First-principles data

Calculations on CdF2 [Pnma] with optB88-vdW yield a cell volume (12 atoms) of 149.0 Å³.

With HISS, we obtain for Cs2KRbSeS [I212121] a conventional cell volume of 1035 Å³, a number of atoms in the cell of 24 and a volume per atom of 43.12 Å³.

With r2SCAN, we obtain for RbNpF5 [C2/c] a volume of the unit cell (28 atoms) of 682.9 Å³ and a volume per atom of 24.39 Å³.

Calculations on MoAu5 [P2/m] with PBEsol yield a unit cell volume (6 atoms) of 101.2 Å³.

Calculations on Al3GaP2AsSb [Pmm2] with GFN1-xTB (tight binding) yield a volume of the unit cell of 181.1 Å³ and a number of atoms in the cell of 8.

Calculations on B2SeS [R3m] with r2SCAN+rVV10 yield a unit cell volume (hexagonal axes) of 179.8 Å³, a number of atoms in the cell of 12 and a volume per atom of 14.98 Å³.

With r2SCAN, we obtain for Si2O3 (silicon sesquioxide) [P6322] a cell volume V of 152.5 Å³ and a number of atoms in the cell of 10.

With GAM, we obtain for TiAuAl [P-6m2] a unit cell volume of 50.21 Å³ and a number of formula units Z of 1.

With r2SCAN0, we obtain for R-Nb2O5 [C2/m] a conventional cell volume of 192.4 Å³ and a number of formula units Z of 2.

Calculations on LaPd [Cmcm] with PBEsol yield a unit cell volume (8 atoms) of 196.3 Å³ and a volume per atom of 24.54 Å³.

Calculations on Si4SeS3 [P-1] with r2SCAN+rVV10 yield a volume of the conventional unit cell of 321.0 Å³, a number of formula units Z of 2 and a volume per atom of 20.06 Å³.

With LDA, we obtain for Ag (silver) a volume of the conventional unit cell of 64.50 Å³ and a number of atoms in the cell of 4.

With optB88-vdW, we obtain for NbZr2CN2 [P3m1] a unit cell volume (6 atoms) of 72.30 Å³ and a volume per atom of 12.05 Å³.

With r2SCAN, we obtain for LaCrZr2N4 [Cmcm] a unit-cell volume of 418.2 Å³, a number of formula units Z of 4 and a volume per atom of 13.07 Å³.

Calculations on rock-salt AgCl [Fm-3m] with PBEsol yield a volume of the conventional unit cell of 161.8 Å³ and a number of formula units Z of 4.

Calculations on TiPt2Al [P4/mmm] with HSE06 yield a unit cell volume of 58.56 Å³ and a number of atoms in the cell of 4.

With PBEsol, we obtain for CsCl-type CoHf (remark: not the ground state) a volume of the conventional unit cell of 30.10 Å³ and a number of atoms in the cell of 2.

With LAK, we obtain for TiSiC2 [P63mc] a cell volume V of 95.65 Å³ and a number of formula units Z of 2.

With r2SCAN, we obtain for ThMo2B6 [Immm] a cell volume V (18 atoms) of 191.2 Å³.

Calculations on SnSi5C6 [C222] with PBEsol yield a volume of the unit cell (Z = 2) of 267.3 Å³ and a volume per atom of 11.14 Å³.

With PBE, we obtain for InAlO3 [R32] a unit cell volume (hexagonal axes) of 327.3 Å³, a number of formula units Z of 6 and a volume per atom of 10.91 Å³.

With PBE, we obtain for TaRuSe4 [P21/c] a volume of the unit cell of 238.5 Å³ and a number of atoms in the cell of 12.

With OFR2, we obtain for Nb5Mo [P4/mmm] a unit-cell volume of 103.3 Å³ and a number of atoms in the cell of 6.

Calculations on La2HfN3 [C2/c] with r2SCAN yield a unit cell volume of 838.1 Å³ and a number of atoms in the cell of 48.

With PBE, we obtain for Ta2NbB2 [P4/mbm] a unit cell volume (10 atoms) of 127.1 Å³.

Calculations on CsNiI3 [P63/mmc] with PBE yield a conventional cell volume (Z = 2) of 396.5 Å³.

Calculations on Li2MgGeO4 (lithium magnesium germanate) [Pmn21] with HSE06 yield a conventional cell volume of 172.2 Å³ and a number of formula units Z of 2.

Calculations on Hg2AlIn3Se8 [C2] with PBEsol yield a volume of the unit cell of 767.7 Å³ and a number of atoms in the cell of 28.

Calculations on Ca3MgS4 [Pm-3m] with PBEsol yield a volume of the unit cell of 170.4 Å³ and a number of formula units Z of 1.

With r2SCAN, we obtain for LaMgSi [Pnma] a cell volume (12 atoms) of 292.8 Å³.

With r2SCAN, we obtain for GdScS3 [Pnma] a cell volume (Z = 4) of 431.4 Å³ and a volume per atom of 21.57 Å³.

Calculations on CoCu3 [P-6m2] with EAM (force field) yield a cell volume of 47.01 Å³ and a number of atoms in the cell of 4.